Calculated properties

Rh2InSi in Cmcm by r²SCAN => plasma energy 4.50 eV, √⟨v_F²⟩ 6.29 ×10⁵ m/s, product of resistivity and mean free path 16.2 ×10⁻¹⁶ Ω m², lowest plasma frequency ω_p 3.23 eV, maximum plasma energy ħω_p 5.39 eV, resistivity × MFP along the best axis 11.5 ×10⁻¹⁶ Ω m²
Mo3W2Ta in P4/mmm, #123 by r²SCAN => plasma energy 6.77 eV, √⟨v_F²⟩ 8.10 ×10⁵ m/s, product of resistivity and mean free path 9.09 ×10⁻¹⁶ Ω m², lowest plasma frequency ω_p 6.46 eV, maximum plasma energy ħω_p 6.92 eV, resistivity × MFP along the best axis 8.93 ×10⁻¹⁶ Ω m²
Pt6ZnIn in P4/mmm by r²SCAN => plasma energy 5.53 eV, √⟨v_F²⟩ 4.75 ×10⁵ m/s, product of resistivity and mean free path 8.54 ×10⁻¹⁶ Ω m², lowest plasma frequency ω_p 5.36 eV, maximum plasma energy ħω_p 5.61 eV, resistivity × MFP along the best axis 8.29 ×10⁻¹⁶ Ω m²
Sr2Pd3InGe4 in P-4m2 by r²SCAN => plasma energy 4.76 eV, √⟨v_F²⟩ 6.61 ×10⁵ m/s, product of resistivity and mean free path 14.8 ×10⁻¹⁶ Ω m², lowest plasma frequency ω_p 3.54 eV, maximum plasma energy ħω_p 5.27 eV, resistivity × MFP along the best axis 12.3 ×10⁻¹⁶ Ω m²
Ca2Pd15Ag2 in R-3m by r²SCAN => plasma energy 3.12 eV, √⟨v_F²⟩ 2.50 ×10⁵ m/s, product of resistivity and mean free path 15.3 ×10⁻¹⁶ Ω m², lowest plasma frequency ω_p 3.00 eV, maximum plasma energy ħω_p 3.18 eV, resistivity × MFP along the best axis 15.0 ×10⁻¹⁶ Ω m²
VIr3In2 in P4/mmm by r²SCAN => plasma energy 4.53 eV, √⟨v_F²⟩ 4.85 ×10⁵ m/s, product of resistivity and mean free path 13.0 ×10⁻¹⁶ Ω m², lowest plasma frequency ω_p 3.90 eV, maximum plasma energy ħω_p 4.81 eV, resistivity × MFP along the best axis 11.3 ×10⁻¹⁶ Ω m²
Pt14NbTi in P4/mmm, #123 by r²SCAN => plasma energy 4.52 eV, √⟨v_F²⟩ 3.50 ×10⁵ m/s, product of resistivity and mean free path 10.2 ×10⁻¹⁶ Ω m², lowest plasma frequency ω_p 3.66 eV, maximum plasma energy ħω_p 4.89 eV, resistivity × MFP along the best axis 9.22 ×10⁻¹⁶ Ω m²
PtIrCaGe2 in P4/nmm, #129 by r²SCAN => plasma energy 4.22 eV, √⟨v_F²⟩ 5.85 ×10⁵ m/s, product of resistivity and mean free path 17.4 ×10⁻¹⁶ Ω m², lowest plasma frequency ω_p 2.93 eV, maximum plasma energy ħω_p 4.74 eV, resistivity × MFP along the best axis 13.7 ×10⁻¹⁶ Ω m²
Sc4W2In3C3 in C2/c by r²SCAN => plasma energy 2.94 eV, √⟨v_F²⟩ 4.21 ×10⁵ m/s, product of resistivity and mean free path 26.0 ×10⁻¹⁶ Ω m², lowest plasma frequency ω_p 1.30 eV, maximum plasma energy ħω_p 3.51 eV, resistivity × MFP along the best axis 18.4 ×10⁻¹⁶ Ω m²
LaY3Se4 in P63/mmc by r2SCAN+rVV10 => plasma energy 3.46 eV, √⟨v_F²⟩ 4.92 ×10⁵ m/s, product of resistivity and mean free path 22.4 ×10⁻¹⁶ Ω m², lowest plasma frequency ω_p 3.04 eV, maximum plasma energy ħω_p 4.19 eV, resistivity × MFP along the best axis 17.0 ×10⁻¹⁶ Ω m²
ScCo3B in Pm-3m by r²SCAN => plasma energy 2.05 eV, √⟨v_F²⟩ 2.43 ×10⁵ m/s, product of resistivity and mean free path 29.9 ×10⁻¹⁶ Ω m², charge-current spin polarization P_j -18 %
AgNi2Mg3 in P4/mmm, #123 by r²SCAN => plasma energy 5.85 eV, √⟨v_F²⟩ 7.89 ×10⁵ m/s, product of resistivity and mean free path 12.1 ×10⁻¹⁶ Ω m², lowest plasma frequency ω_p 5.64 eV, maximum plasma energy ħω_p 6.23 eV, resistivity × MFP along the best axis 11.7 ×10⁻¹⁶ Ω m²